First-principles data

According to r2SCAN with HSE06 band edges, a V_{O} center in orthorhombic bismuth metasilicate (Cmc21) (8b position, fractional coordinates 0.25, 0.49, 0.22) (remark: further charges may be stable) has a zero-phonon energy for hole capture at a centre of charge 0 of 2.40 eV, a Franck-Condon shift d_FC for capture of a hole by a center of charge 0 of 1.01 eV, an avg. phonon energy (h⁺ capture at q = 0) of 37 meV, a S (Huang–Rhys, lower bound) for h⁺ capture at q = 0 of 27.7, a classical activation energy for non-radiative capture of a hole by the defect with charge 0 of 0.48 eV and a peak photon energy emitted if hole capture by the 0 charge state is radiative of 1.39 eV. According to r²SCAN, FeRh6Ga5 (Cmmm) has a logarithmic derivative of the magnetic moment with respect to volume of 0.41 and a bulk modulus under hydrostatic loading of 214 GPa. According to GGA-PBEsol, CsAsCl6 (F-43m) (remark: doubtful) has a hole conductivity effective mass (directional harmonic mean) of 2.343 m₀. At the r2SCAN+U and HSE06 level, CsVF4 (P2/c) shows a highest polar longitudinal optical phonon frequency of 662 1/cm. According to r²SCAN, MoZn7 (Fm-3m) has a bulk elastic modulus of 118 GPa. According to r²SCAN, CsIF2 (P63/mmc) has a mass per unit volume of 3.75 g/cm^3. According to r2SCAN+rVV10, Tl3AsS4 (Pnma) (at 300 K) has a lattice contribution to the thermal conductivity along a within one grain of size 100 nm of 0.30 W/mK, a b-axis κ_ph within one 100 nm crystallite of 0.28 W/mK and a κ_L along c in a single 100 nm grain of 0.26 W/mK. At the HSE06 level, Rb2O2 (rubidium peroxide) (Immm) shows a computed direct gap E_g^dir of 3.47 eV and a computed band gap with SOC of 3.39 eV. At the r²SCAN level, Sc9HfZr2 (P4/mmm) shows a bulk elastic modulus of 62 GPa. At the r²SCAN level, CaSbF5 (C2/c) shows a ⟨q_Bader⟩(Ca) of 1.70 e, a ⟨q_Bader⟩(Sb) of 2.25 e and a ⟨q_Bader⟩(F) of -0.79 e. According to HSE06, C12H11BrN2O2S (P-1) has a computed band gap of 2.78 eV. At the BEEF-vdW level, BiTlSeTe (P-6m2) shows an effective mass of electrons of 0.13 m₀. At the r²SCAN level, NaAuSn (Pnma) shows an absorption cross section per unit volume of a small sphere in water from 400 to 700 nm of 19 μm²/μm³ and an absorption cross section per unit volume of a small sphere in water from 700 to 1350 nm of 5.4 μm²/μm³. At the HSE06 level, Na3SbO (C2/m) shows a computed direct gap E_g^dir of 1.59 eV and a computed band gap with SOC of 1.36 eV. According to r²SCAN, Al2GeS (I-42d) has a √⟨u²⟩ per Cartesian component for Al at 0 K of 0.054 Å, a √⟨u²⟩ per Cartesian component for Ge at 0 K of 0.043 Å and a √⟨u²⟩ per Cartesian component for S at 0 K of 0.051 Å. According to r2SCAN+rVV10, GaSi2Sb (P-421m) has a mass per unit volume of 4.30 g/cm^3, an energy relative to competing phases of 72 meV/atom, a cohesive energy of the solid of 3.90 eV/atom and a DOS at the Fermi level of 0.02 per eV per atom. At the r²SCAN level, Li2LaAcSi2 (P-3m1) shows an E_f of -0.58 eV/atom. At the r2SCANh level, ZnSiAsP (I212121) shows a magnetic moment of 0.00 μ_B/atom. According to r²SCAN, Ca2RuIr3Ga4 (P-4m2) has a Re(ε) at 633 nm of -7.4 and an imaginary part of the relative permittivity at 633 nm of 23. At the r2SCAN+rVV10 level, Cu2MnTe3 (P21/m) shows an energy of exfoliation of 22.3 meV/Å^2 and an exfoliation energy per unit area without the van der Waals term of 6.16 meV/Å^2. According to r²SCAN, the 119Sn Mössbauer spectrum of Ce3PdPt2Sn3 (P-62m) has an isomer shift (IS) at the Sn site relative to CaSnO3 or SnO2 of 1.85 mm/s, an electric quadrupole splitting at the tin nucleus of -0.81 mm/s, a principal component of the electric field gradient at the tin site of 9.45 ×10²¹ V/m² and an EFG asymmetry parameter η at the Sn site of 0.42. According to r²SCAN, BaCu2O3 (Cmmm) has a magnetic moment of 0.00 μ_B/atom. According to PET-MAD-S 1.6 (machine-learned potential), CaTiPt2In (I-4m2) has a minimum optical phonon frequency ω_min at the Γ point (imaginary modes negative) of 79.17 1/cm. At the r²SCAN level, V3Pd2Pt3 (Immm) shows a V–Pd nearest-neighbor distance of 2.67 Å and a V–Pt nearest-neighbor distance of 2.68 Å. According to r²SCAN, Ca3MnGa3Ge2 (P-62m) has a maximum spin moment within an atomic sphere of 3.86 μ_B. At the r2SCAN+rVV10 level, LiTlZrSe3 (P21/m) shows an electron effective mass m_e* along the b direction of 0.40 m₀, a m_e* at 11° from [101] of 12 m₀ and a m_e* at 15° from [10−1] of 30 m₀. According to r2SCAN with HSE06 band edges, a V_{Ba} center in BaBPO5 (barium borophosphate) (P3221) (at the allowed chemical potentials that minimize its formation energy) has a charge-state +2 formation energy (E_F at the VB maximum) of 3.70 eV, a charge-state +1 formation energy (E_F at the VB maximum) of 4.02 eV, a charge-state -1 formation energy (E_F at the VB maximum) of 4.84 eV and a charge-state -2 formation energy (E_F at the VB maximum) of 6.91 eV. According to HSE06, Zr3NbZn2 (P4/mmm) has a minimum optical phonon frequency ω_min at the Γ point (imaginary modes negative) of 86.46 1/cm. At the r²SCAN level, MgAu6Al5 (Cmmm) shows a n(Au 5d) per atom summed over filled states of 9.6, a band center ε_5d − E_F of occupied Au states of -6.01 eV, a n(Al 3p) per atom summed over filled states of 2.5 and a band center ε_3p − E_F of occupied Al states of -5.00 eV. According to HSE06, a Zn_{In} center in bixbyite indium oxide (remark: the host may rearrange around Zn_In(+1)) has a spin magnetic moment in the +1 charge state of 2 μ_B. According to GGA-PBEsol, ScAgSe2 (C2/m) (remark: doubtful: it relaxed to a cell whose proportions differ from the given one's by over 8%) has an E_f of -1.10 eV/atom. According to r²SCAN, La2MnNiGe4 (Amm2) has a Fermi-level density of states of 0.48 per eV per atom.